Calculated properties

Cs2NbTe3 [Cmcm] by r2SCAN+rVV10 shifted to the HSE06 gap => refractive index n along [100] at λ = 589 nm 2.53, b-axis refractive index at 589 nm 2.64, index of refraction along c at a wavelength of 589 nm 2.89
ZnGeF4 [P-1] by r2SCAN+rVV10 shifted to the HSE06 gap => 589 nm refractive index for polarization 52° off the c-axis 1.66, index of refraction at 32° to the a-axis for a wavelength of 589 nm 1.69, RI at 589 nm (vibration direction 28° from b) 1.73
C14H18O2 [P-1] by r2SCAN+rVV10 shifted to the HSE06 gap => RI at 589 nm (vibration direction 49° from b) 1.63, 589 nm refractive index for polarization 38° off the c-axis 1.67, refractive index at 589 nm nearly normal to the bc plane 1.84
Rb2Sb4O11 [C2/m] by r2SCAN shifted to the HSE06 gap => 589 nm refractive index for polarization 20° off the c-axis 1.77, b-axis refractive index at 589 nm 1.78, index of refraction at 26° to the a-axis for a wavelength of 589 nm 1.81
ErCrO5H [P2_1/c] by r2SCAN shifted to the HSE06 gap => index of refraction at 6° to the a-axis for a wavelength of 589 nm 2.17, b-axis refractive index at 589 nm 2.19, refractive index approximately perpendicular to (001) at a wavelength of 589 nm 2.21
PbZrF6 [Cmme] by r2SCAN shifted to the HSE06 gap with spin–orbit coupling => refractive index n along [100] at λ = 589 nm 1.72, b-axis refractive index at 589 nm 1.73, index of refraction along c at a wavelength of 589 nm 1.72
Ba2VO3F [Pmmn] by r2SCAN+U shifted to the HSE06 gap => refractive index n along [100] at λ = 589 nm 1.99, b-axis refractive index at 589 nm 1.94, index of refraction along c at a wavelength of 589 nm 1.99
PbSHBr [C2/m] by r2SCAN shifted to the HSE06 gap with spin–orbit coupling => refractive index at 589 nm nearly normal to the bc plane 2.58, 589 nm refractive index for polarization 5° off the c-axis 2.59, b-axis refractive index at 589 nm 2.70
ZrAuKTe3 [P2_1/m] by r2SCAN+rVV10 shifted to the HSE06 gap => index of refraction at 10° to the a-axis for a wavelength of 589 nm 3.28, b-axis refractive index at 589 nm 3.42, refractive index approximately perpendicular to (001) at a wavelength of 589 nm 4.12
r-boron monosulfide [R-3m] by r2SCAN+rVV10 shifted to the HSE06 gap => real part of the refractive index at 589 nm with the electric field perpendicular to c 2.62, index of refraction along c at a wavelength of 589 nm 2.20
TlHBr2 [I4/mcm] by r2SCAN+rVV10 shifted to the HSE06 gap => real part of the refractive index at 589 nm with the electric field perpendicular to c 2.25, index of refraction along c at a wavelength of 589 nm 2.09
BiLaSe3 [Cmcm] by r2SCAN shifted to the HSE06 gap with spin–orbit coupling => refractive index n along [100] at λ = 589 nm 4.52, b-axis refractive index at 589 nm 4.70, index of refraction along c at a wavelength of 589 nm 3.75